Calculated properties

With r2SCAN meta-GGA, we obtain for Pt2CuS4 (No. 10) (at 300 K) a κ_L ∥ a (within one 100 nm grain) of 5.2 W m-1 K-1, an intragranular κ_lat along the b axis (grain size 100 nm) of 5.0 W m-1 K-1 and a c-axis lattice thermal conductivity of a single 100 nm grain of 3.9 W m-1 K-1.

Calculations on Bi2ZnMg2 (No. 72) (at 300 K) with r2SCAN+rVV10 (remark: metallic, and in good metals electrons carry most of the heat; the lattice part leaves out scattering by electrons, so may be too high) yield a κ_L ∥ a (within one 100 nm grain) of 0.89 W m-1 K-1, an intragranular κ_lat along the b axis (grain size 100 nm) of 0.52 W m-1 K-1 and a c-axis lattice thermal conductivity of a single 100 nm grain of 0.94 W m-1 K-1.

Calculations on RbErZnTe3 (Cmcm) (at 300 K) with r2SCAN+rVV10 yield a κ_L ∥ a (within one 100 nm grain) of 1.6 W m-1 K-1, an intragranular κ_lat along the b axis (grain size 100 nm) of 0.34 W m-1 K-1 and a c-axis lattice thermal conductivity of a single 100 nm grain of 0.96 W m-1 K-1.

Calculations on ordered Hf0.5Zr0.5Se0.5S2.5 (No. 6) (at 600 K) with r2SCAN+rVV10 yield a κ_L ∥ a (within one 100 nm grain) of 3.0 W m-1 K-1, an intragranular κ_lat along the b axis (grain size 100 nm) of 5.4 W m-1 K-1 and a c-axis lattice thermal conductivity of a single 100 nm grain of 0.45 W m-1 K-1.

Calculations on BaFe2Se3 (Pmc21) (at 300 K) with r2SCAN+rVV10 yield a κ_L ∥ a (within one 100 nm grain) of 0.91 W m-1 K-1, an intragranular κ_lat along the b axis (grain size 100 nm) of 0.37 W m-1 K-1 and a c-axis lattice thermal conductivity of a single 100 nm grain of 0.30 W m-1 K-1.

With r2SCAN+U, we obtain for Co2TeO6 (No. 136) (at 300 K) a κ_L ∥ a (within one 100 nm grain) of 19 W m-1 K-1, an intragranular κ_lat along the b axis (grain size 100 nm) of 19 W m-1 K-1 and a c-axis lattice thermal conductivity of a single 100 nm grain of 26 W m-1 K-1.

With r2SCAN meta-GGA, we obtain for Y4C7 (No. 14) (at 300 K) a κ_L ∥ a (within one 100 nm grain) of 5.7 W m-1 K-1, an intragranular κ_lat along the b axis (grain size 100 nm) of 2.0 W m-1 K-1 and a c-axis lattice thermal conductivity of a single 100 nm grain of 2.4 W m-1 K-1.

Calculations on GaBaSb (No. 156) (at 300 K) with r2SCAN+rVV10 yield a κ_L ∥ a (within one 100 nm grain) of 4.8 W m-1 K-1, an intragranular κ_lat along the b axis (grain size 100 nm) of 4.8 W m-1 K-1 and a c-axis lattice thermal conductivity of a single 100 nm grain of 4.0 W m-1 K-1.

Calculations on Sr5Mn5O13 (P4/m) (at 300 K) with r2SCAN+U yield a κ_L ∥ a (within one 100 nm grain) of 2.6 W m-1 K-1, an intragranular κ_lat along the b axis (grain size 100 nm) of 2.6 W m-1 K-1 and a c-axis lattice thermal conductivity of a single 100 nm grain of 4.1 W m-1 K-1.

With r2SCAN meta-GGA, we obtain for SrBaNF (No. 160) (at 300 K) a κ_L ∥ a (within one 100 nm grain) of 2.9 W m-1 K-1, an intragranular κ_lat along the b axis (grain size 100 nm) of 2.9 W m-1 K-1 and a c-axis lattice thermal conductivity of a single 100 nm grain of 1.4 W m-1 K-1.

With r2SCAN meta-GGA, we obtain for tetragonal LaOF (P4/nmm) (at 300 K) a κ_L ∥ a (within one 100 nm grain) of 6.2 W m-1 K-1, an intragranular κ_lat along the b axis (grain size 100 nm) of 6.2 W m-1 K-1 and a c-axis lattice thermal conductivity of a single 100 nm grain of 3.2 W m-1 K-1.

With r2SCAN+U, we obtain for Ruddlesden-Popper Mn2Sr3O7 (at 600 K) a κ_L ∥ a (within one 100 nm grain) of 4.2 W m-1 K-1, an intragranular κ_lat along the b axis (grain size 100 nm) of 4.2 W m-1 K-1 and a c-axis lattice thermal conductivity of a single 100 nm grain of 1.9 W m-1 K-1.